DFT results

Within G0W0+BSE, CsCl-type CsBr is found to have a binding energy of the lowest Q = 0 exciton of 0.720 eV, an energy of the lowest optically active exciton of 6.465 eV and a n(589 nm) with excitonic effects of 1.738. In experiments on CsBr (Pm-3m), the refractive index is 1.67 (at 3000 nm).

Within HSE06, SrNiTeO6 (P312) is found to have a heat of formation of -1.53 eV per atom.